| Compound | Space group | Case | Method | Result | measured |
|---|---|---|---|---|---|
| WC-type MoC | - | - | PBEsol | volume 10.2 Å³ per atom | - |
| TaNCl | #166 | - | r2SCAN+rVV10 | theoretical density 7.96 g/cm³; cohesive energy (E_coh) 6.18 eV/atom; electronic DOS g(E_F) 0.276 per eV per atom | - |
| D022 TaAl₃ | - | (110) plane strained biaxially by -3.6% | PBEsol | length of lattice vector a 3.786 Å; lattice parameter c 8.195 Å; theoretical density 7.413 g/cm³; ⟨d_NN⟩ 2.610 Å; shortest bond length from Ta to its first coordination sphere 2.610 Å; maximum distance from Ta to its first-shell neighbors 2.789 Å | unstrained TaAl3 (DO22, I4/mmm): a = 3.84, c = 8.56 Å; unstrained TaAl3 (I4/mmm): density 7.02 g/cm³ (given as specific gravity) |
| K₃Au₃Sb₂ | #166 | - | r2SCAN+rVV10 | theoretical density 6.71 g/cm³; cohesive energy (E_coh) 2.98 eV/atom | - |
| ordered Mg₀.₅Zn₀.₅O | #115 | (100) plane strained biaxially by +1.6% | PW91 | volume 12.6 Å³ per atom | - |
| PdCu₂ | #139 | wavelength: 850, thickness: 10 | PBEsol, from the optical spectrum | ω_p,intra 6.64 eV | - |
| MgGeN₂ | #166 | - | PBEsol | min. optical phonon freq. at Γ (imag. as negative) 213.6 1/cm; mean high-frequency relative permittivity 6.297; static refractive index n(0) averaged over directions 2.509; double refraction (n_e − n_o) -0.198 | - |
| MnCrO₄ | #65 | - | r2SCAN+U | theoretical density 5.03 g/cm³ | - |